Computed values

V3KO8 (P21/m) | DFT-r2SCAN | vibrational entropy (50 K): 22 J/(mol K) | vibrational entropy (100 K): 67 J/(mol K) | vibrational entropy (200 K): 161 J/(mol K) | vibrational entropy (298 K): 239 J/(mol K) | vibrational entropy (600 K): 412 J/(mol K) | vibrational entropy (1000 K): 554 J/(mol K)
Cd2Zn (Fm-3m) | r2SCAN, harmonic, at constant volume | harmonic heat capacity at 298 K by r2SCAN: 73.2 J/(mol K)
MgZr(BO3)2 (R-3) | DFT-r2SCAN | vibrational entropy (50 K): 4 J/(mol K) | vibrational entropy (100 K): 25 J/(mol K) | vibrational entropy (200 K): 82 J/(mol K) | vibrational entropy (298 K): 136 J/(mol K) | vibrational entropy (600 K): 266 J/(mol K) | vibrational entropy (1000 K): 380 J/(mol K)
Bi2Sc3Se (C2/m) | r2SCAN+rVV10 | energy above hull: 41 meV/atom | cohesive energy: 4.56 eV/atom | states at Fermi level: 0.43 per eV per atom | unenhanced Sommerfeld coefficient: 6.06 mJ/(mol K²) | density: 7.14 g/cm³ | formation energy with spin-orbit coupling: -1.140 eV/atom
ZnEuGe (P63/mmc) | DFT-r2SCAN | energy above hull: 0.0 meV/atom | cohesive energy: 3.18 eV/atom | states at Fermi level: 0.52 per eV per atom | unenhanced Sommerfeld coefficient: 3.69 mJ/(mol K²) | density: 7.06 g/cm³
Pd7Al (Fm-3m) | PBEsol+DMFT | electronic heat capacity coefficient γ: 23.848 mJ/(mol K²)
La2Zn3AlGe4 (P-4m2) | DFT-r2SCAN | energy above hull: 80 meV/atom | cohesive energy: 3.61 eV/atom | states at Fermi level: 0.30 per eV per atom | unenhanced Sommerfeld coefficient: 7.1 mJ/(mol K²) | density: 6.49 g/cm³
FeCrYSi2 (I-4m2) | DFT-r2SCAN | energy above hull: 30 meV/atom | cohesive energy: 4.86 eV/atom | states at Fermi level: 0.39 per eV per atom | unenhanced Sommerfeld coefficient: 4.60 mJ/(mol K²) | density: 5.30 g/cm³
Ba6AsP3 (R3) | r2SCAN+rVV10 | vibrational entropy (50 K): 94 J/(mol K) | vibrational entropy (100 K): 207 J/(mol K) | vibrational entropy (200 K): 358 J/(mol K) | vibrational entropy (298 K): 453 J/(mol K) | vibrational entropy (600 K): 625 J/(mol K) | vibrational entropy (1000 K): 752 J/(mol K)
B2 ZrCo (Pm-3m) | PBEsol+DMFT (remark: not the ground state) | electronic heat capacity coefficient γ: 9.820 mJ/(mol K²)
Mn2CoFe3 (P4/mmm), at 5 GPa | PBEsol+DMFT | electronic heat capacity coefficient γ: 38.874 mJ/(mol K²)
VPt3 (Pm-3m) | PBEsol+DMFT | electronic heat capacity coefficient γ: 42.44 mJ/(mol K²)
AuNi4 (R-3m), at 6 GPa | PBEsol+DMFT | electronic heat capacity coefficient γ: 115.00 mJ/(mol K²)
InY3O6 (R-3) | DFT-r2SCAN | vibrational entropy (50 K): 10 J/(mol K) | vibrational entropy (100 K): 45 J/(mol K) | vibrational entropy (200 K): 129 J/(mol K) | vibrational entropy (298 K): 202 J/(mol K) | vibrational entropy (600 K): 357 J/(mol K) | vibrational entropy (1000 K): 480 J/(mol K)
a-Al2O3-SiO2-MgO (molar ratio 39.9:32.2:28) | r2SCAN+rVV10 (remark: a learned potential made the glass) | vibrational entropy at 300 K: 1.67 k_B per atom | zero-point energy: 91.8 meV/atom
Rh4Sc3Si4 (Immm) | DFT-r2SCAN | energy above hull: 49 meV/atom | cohesive energy: 5.86 eV/atom | states at Fermi level: 0.44 per eV per atom | unenhanced Sommerfeld coefficient: 11.3 mJ/(mol K²) | density: 6.40 g/cm³
MgTiIrPt (I-4m2) | DFT-r2SCAN | energy above hull: 50 meV/atom | cohesive energy: 5.68 eV/atom | states at Fermi level: 0.27 per eV per atom | unenhanced Sommerfeld coefficient: 2.52 mJ/(mol K²) | density: 12.71 g/cm³ | formation energy with spin-orbit coupling: -0.866 eV/atom
Nb3Mo2Mn (Cmmm) | DFT-r2SCAN | energy above hull: 57 meV/atom | cohesive energy: 5.68 eV/atom | states at Fermi level: 0.65 per eV per atom | unenhanced Sommerfeld coefficient: 9.18 mJ/(mol K²) | density: 8.88 g/cm³
Y3Mg4Cu4 (Immm) | DFT-r2SCAN | energy above hull: 57 meV/atom | cohesive energy: 3.30 eV/atom | states at Fermi level: 0.72 per eV per atom | unenhanced Sommerfeld coefficient: 18.6 mJ/(mol K²) | density: 4.52 g/cm³
ordered K0.5NaLi0.5BeF4 (P-3), element: Na | a learned potential, harmonic, on a structure that the potential relaxed and DFT didn't | ratio of the lowest phonon gap's upper edge to its lower (1 if there is no gap) by a learned potential: 1.06 | zero-point energy by a learned potential: 62.2 meV per atom | vibrational entropy at 298 K by a learned potential: 160.3 J/(mol K) | mean frequency of Na's vibrations by a learned potential: 182 cm⁻¹ | root-mean-square displacement of Na along one axis at 298 K by a learned potential: 0.134 Å
Cr8Co (I4/mmm) | PBEsol+DMFT | electronic heat capacity coefficient γ: 58.554 mJ/(mol K²)
ZnNiScY (F-43m) | DFT-r2SCAN | energy above hull: 84 meV/atom | cohesive energy: 3.91 eV/atom | states at Fermi level: 0.59 per eV per atom | unenhanced Sommerfeld coefficient: 5.56 mJ/(mol K²) | density: 5.66 g/cm³
SnHgTl2Se4 (I-42m) | r2SCAN+rVV10 | isochoric heat capacity (50 K): 119.2 J/(mol K) | isochoric heat capacity (100 K): 164.8 J/(mol K) | isochoric heat capacity (200 K): 188.8 J/(mol K) | isochoric heat capacity (298 K): 194.4 J/(mol K) | isochoric heat capacity (600 K): 198.4 J/(mol K) | isochoric heat capacity (1000 K): 199.2 J/(mol K)
Mo2V13 (P-1) | DFT-r2SCAN | energy above hull: 5 meV/atom | cohesive energy: 4.85 eV/atom | states at Fermi level: 1.07 per eV per atom | unenhanced Sommerfeld coefficient: 37.8 mJ/(mol K²) | density: 6.90 g/cm³